r²SCAN+rVV10 run on KCe2S4 (Pnma) finished: closest Ce–S contact distance = 2.74 Å, closest K–S contact distance = 3.24 Å
r²SCAN run on HgAs2O6 (P-31m) finished: closest As–O contact distance = 1.84 Å, closest Hg–O contact distance = 2.38 Å
r²SCAN run on orthorhombic AlNi6B3 (Cmc2_1) finished: closest Ni–B contact distance = 1.95 Å, closest Al–B contact distance = 2.23 Å
r²SCAN run on tetragonal Pd15YSb4 (P4/mmm) finished: closest Pd–Sb contact distance = 2.79 Å, nearest-neighbour spacing d(Pd–Pd) = 2.81 Å, closest Y–Pd contact distance = 2.87 Å
r²SCAN run on orthorhombic PtSr2H6 (Cmce) finished: closest Pt–H contact distance = 1.65 Å, closest Sr–H contact distance = 2.45 Å
r²SCAN+rVV10 run on rhombohedral TaPu3Rb3Se8 (R-3m) finished: closest Ta–Se contact distance = 2.65 Å, closest Pu–Se contact distance = 2.90 Å, closest Rb–Se contact distance = 3.38 Å
r²SCAN run on orthorhombic CoTbC2 (Amm2) finished: nearest-neighbour spacing d(C–C) = 1.38 Å, closest Co–C contact distance = 1.93 Å, closest Tb–C contact distance = 2.64 Å
r²SCAN+rVV10 run on monoclinic Pd2NiTe6 (C2/m) finished: closest Ni–Te contact distance = 2.57 Å, closest Pd–Te contact distance = 2.69 Å
r²SCAN run on monoclinic PdZr2Si2 (C2/m) finished: nearest-neighbour spacing d(Si–Si) = 2.36 Å, closest Pd–Si contact distance = 2.40 Å, closest Zr–Si contact distance = 2.73 Å
r²SCAN run on cubic AuMgSb (F-43m) finished: closest Au–Sb contact distance = 2.80 Å, closest Mg–Au contact distance = 2.80 Å
r²SCAN+rVV10 run on monoclinic SnZnBa2N (P2_1/m) finished: closest Zn–N contact distance = 1.91 Å, closest Zn–Sn contact distance = 2.67 Å, closest Ba–N contact distance = 2.69 Å
r²SCAN+rVV10 run on monoclinic AuTlCl4 (C2/c) finished: closest Au–Cl contact distance = 2.29 Å, closest Tl–Cl contact distance = 3.29 Å
r²SCAN+rVV10 run on triclinic ReK2BrCl6 (P1) finished: closest Re–Cl contact distance = 2.29 Å, closest K–Cl contact distance = 3.08 Å, closest Br–Cl contact distance = 3.09 Å
r²SCAN run on SrHfP2 (R-3m) finished: closest Hf–P contact distance = 2.67 Å, closest Sr–P contact distance = 3.02 Å
r²SCAN run on monoclinic NpPb2Ag2O6 (C2/m) finished: closest Np–O contact distance = 1.84 Å, closest Ag–O contact distance = 2.06 Å, closest Pb–O contact distance = 2.34 Å
r²SCAN+rVV10 run on orthorhombic VLiRb2Te4 (Fddd) finished: closest V–Te contact distance = 2.50 Å, closest Li–Te contact distance = 2.73 Å, closest Rb–Te contact distance = 3.71 Å
r²SCAN+rVV10 run on monoclinic Ca3Tl2Cl8 (C2/m) finished: closest Ca–Cl contact distance = 2.69 Å, closest Tl–Cl contact distance = 3.10 Å
r²SCAN run on delta-Ga (R-3m) finished: nearest-neighbour spacing d(Ga–Ga) = 2.57 Å
r²SCAN run on monoclinic La4N2S3 (C2/c) finished: closest La–N contact distance = 2.35 Å, closest La–S contact distance = 2.96 Å
r²SCAN run on orthorhombic Nb2CuO6 (Pbcn) finished: closest Nb–O contact distance = 1.79 Å, closest Cu–O contact distance = 1.94 Å
r²SCAN run on monoclinic MgLa3C (C2/m) finished: closest La–C contact distance = 2.47 Å, nearest-neighbour spacing d(Mg–Mg) = 2.97 Å
r²SCAN+rVV10 run on triclinic CrLa6Ge2Se14 (P1) finished: closest Ge–Se contact distance = 2.32 Å, closest Cr–Se contact distance = 2.62 Å, closest La–Se contact distance = 2.94 Å
r²SCAN run on monoclinic Sc6P2Te3Se (C2/m) finished: closest Sc–P contact distance = 2.57 Å, closest Sc–Se contact distance = 2.73 Å, closest Sc–Te contact distance = 2.92 Å
r²SCAN run on tetragonal Ga2ZnRh5Y2 (P4/mbm) finished: closest Rh–Ga contact distance = 2.46 Å, closest Rh–Zn contact distance = 2.70 Å, closest Y–Ga contact distance = 2.76 Å
r²SCAN+rVV10 run on orthorhombic PuICl2 (Cmcm) finished: closest Pu–Cl contact distance = 2.87 Å, closest Pu–I contact distance = 3.29 Å
r²SCAN+rVV10 run on CdRuCl6 (C2/m) finished: closest Ru–Cl contact distance = 2.33 Å, closest Cd–Cl contact distance = 2.64 Å
r²SCAN+rVV10 run on trigonal ErCaCsCl6 (P312) finished: closest Er–Cl contact distance = 2.61 Å, closest Ca–Cl contact distance = 2.72 Å, closest Cs–Cl contact distance = 3.43 Å
r²SCAN+rVV10 run on monoclinic PdCeCsS3 (P2_1/m) finished: closest Pd–S contact distance = 2.36 Å, closest Ce–S contact distance = 2.70 Å, closest Cs–S contact distance = 3.54 Å
r²SCAN run on monoclinic FrSO3F (P2_1/c) finished: closest S–O contact distance = 1.44 Å, closest S–F contact distance = 1.62 Å, closest Fr–O contact distance = 3.22 Å
r²SCAN run on orthorhombic IrMn3 (Cmcm) finished: nearest-neighbour spacing d(Mn–Mn) = 2.63 Å, closest Mn–Ir contact distance = 2.68 Å
r²SCAN+rVV10 run on monoclinic BaSiSe3 (P2_1/c) finished: closest Si–Se contact distance = 2.21 Å, closest Ba–Se contact distance = 3.28 Å
r²SCAN+rVV10 run on triclinic AgS2O6Cl2 (P-1) finished: closest S–O contact distance = 1.44 Å, closest S–Cl contact distance = 2.03 Å, closest Ag–O contact distance = 2.16 Å